First-principles data

Compound; Symmetry; System; Method; Donor level (0/+1) above Ev [eV]; Donor level (0/+1) below Ec [eV]; Acceptor level (-1/0) above Ev [eV]; Acceptor level (-1/0) below Ec [eV]; Double acceptor level (-2/-1) above Ev [eV]; Double acceptor level (-2/-1) below Ec [eV]
K2AgSb3O9; Pn-3; missing antimony atom; HSE06; 0.36; 2.56; 1.05; 1.87; 1.77; 1.15